DFT (LDA) run on montroydite (HgO) (space group Pnma, no. 62) (remark: doubtful: it relaxed to a cell whose proportions differ from the given one's by over 8%) finished: conventional cell volume (8 atoms) = 114.4 Å³, volume per atom = 14.30 Å³
PET-MAD-S 1.6 (machine-learned potential) run on Al7P2As3Sb2 (space group R3m, no. 160) finished: conventional cell volume (hexagonal axes, Z = 3) = 1007 Å³, volume per atom = 23.97 Å³
PET-MAD-S 1.6 (machine-learned potential) run on LiAg3Pd2H4 (space group Amm2, no. 38) finished: conventional cell volume (20 atoms) = 223.5 Å³
DFT-r2SCAN run on ZnBeO2 (space group Ia-3d, no. 230) finished: conventional cell volume (96 atoms) = 1042 Å³
DFT-r2SCAN run on Sc5AsSe4 (space group Immm, no. 71) finished: conventional cell volume = 408.0 Å³, number of formula units Z = 2
DFT-PBEsol run on MgZrTe2 (space group P63/mmc, no. 194) finished: conventional cell volume = 196.1 Å³, number of atoms in the cell = 8, volume per atom = 24.51 Å³
DFT-PBE run on CeRe2CuSi2 (space group Cmcm, no. 63) finished: conventional cell volume (Z = 4) = 400.3 Å³, volume per atom = 16.68 Å³
DFT-r2SCAN run on Cs2SiTe3 (space group C2/m) finished: conventional cell volume = 1107 Å³, number of atoms in the cell = 24
DFT-r2SCAN run on AgScO2 (space group R-3m, no. 166) finished: conventional cell volume (hexagonal axes) = 150.4 Å³, number of atoms in the cell = 12, volume per atom = 12.53 Å³
WC run on MgSc2Zn (space group P4mm, no. 99) finished: conventional cell volume (4 atoms) = 81.92 Å³, volume per atom = 20.48 Å³
r2SCAN+rVV10 run on CuHg2AlS4 (space group I-4, no. 82) finished: conventional cell volume = 344.3 Å³, number of atoms in the cell = 16, volume per atom = 21.52 Å³
DFT-r2SCAN run on Be5Te3Se2 (space group I-4m2, no. 119) finished: conventional cell volume = 407.6 Å³, number of formula units Z = 2, volume per atom = 20.38 Å³